* Co7Au2 in P-31m, No. 162: LDA (remark: another spin order may be lower) total spin moment 11.25 μB per formula unit
* SrBiFeNbO6 in R3: PBEsol (remark: another spin order may be lower) total spin moment 4.0 μB/formula unit
* Pa3Al in I4/mmm, No. 139: r2SCAN+rVV10 net moment 0.00 μB/formula unit
* VNb2Cr2N5 in Imm2: r2SCAN (remark: another spin order may be lower) net moment per formula unit 6.06 μB
* MnCo3Ni in R3m, No. 160: PBEsol (remark: another spin order may be lower) total magnetic moment per formula unit 4.29 μ_B
* MnPdS2 in R-3m, No. 166: PBEsol+SOC (remark: other calculations of this phase find no net moment) total magnetic moment 1.94 μB per formula unit
* FeAl3O6 in R3, No. 146: r2SCAN+U (remark: the magnetic order is undecided) magnetic moment 5.0 μB per formula unit
* Li2Fe3MoO8 in C2: r2SCAN+U total magnetic moment per formula unit 1.00 μ_B
* MgCo16Al12 in I-43m, No. 217: PBE (remark: another spin order may be lower) net magnetic moment 18.24 μB/formula unit
* MoOBr2 in C2/c, No. 15: HSE06+D3 total spin moment 0.00 μB per formula unit
* Ba8Ge8H3 in Cmm2, No. 35: r2SCAN+rVV10 total magnetic moment 0.00 μB per formula unit
* delta-TiH2 in Fm-3m: PBE total spin moment 0.00 μB per formula unit
* LiClO4·3H2O in P63mc, No. 186: r2SCAN+rVV10 magnetic moment 0.00 μB per formula unit
* Ti4CuInC2 in P-6m2, No. 187: PBEsol total magnetic moment per formula unit 0.00 μB
* FeGeO3 in P-1, No. 2: r2SCAN total magnetic moment 4.0 μB/formula unit
* Co4N in Pm-3m, No. 221: LDA total spin moment 5.99 μB per formula unit
* MoAl4 in Cm, No. 8: PBEsol net magnetic moment 0.00 μB per formula unit
* Ag2GaBO4 in I-4, No. 82: r2SCAN total magnetic moment per formula unit 0.00 μB
* MnFePt3Ni3 in C2/m, No. 12: r2SCAN (remark: another spin order may be lower) total spin moment 10.59 μB/formula unit
* La2Hg5Ga3 in Cmmm, No. 65: r2SCAN total magnetic moment per formula unit 0.00 μ_B
* GeCrTe3 in R-3, No. 148: PBE+D3(BJ) net magnetic moment 2.99 μB per formula unit
* Sc2TiTe4 in Cmmm: PBEsol (remark: another spin order may be lower) total spin moment 1.01 μB/formula unit
* KCuO2 in Immm: r2SCAN+U magnetic moment per formula unit 0.00 μB
* TaNiCo2Cu2 in Imm2, No. 44: LDA (remark: another spin order may be lower) magnetic moment 1.17 μB/formula unit
* SrCa2PSI in P3m1: r2SCANh total magnetic moment 0.00 μB per formula unit
* B19 TiAu in Pmma: LAK (remark: other calculations of this phase find no net moment) net moment 1.18 μB/formula unit
* Mn2Fe3Pt2Ni3 in P4/mmm: PBEsol (remark: not the ground state) magnetic moment 17.67 μB/formula unit
* Ti2TaNbRe2Au2 in Pmma, No. 51: r2SCAN total magnetic moment per formula unit 0.00 μB
* NaFeO2 in C2/m: PBE+U total magnetic moment 0.00 μB/formula unit
* mullite-type PrMn2O5: r2SCAN+U (remark: 4f moments left out; the magnetic order is undecided) net moment per formula unit 7.00 μB
* Na4PdF2 in I4/mmm, No. 139: r2SCAN total magnetic moment per formula unit 0.00 μ_B
* Y2Pt3Ga in R-3m, No. 166: PBE magnetic moment per formula unit 0.00 μB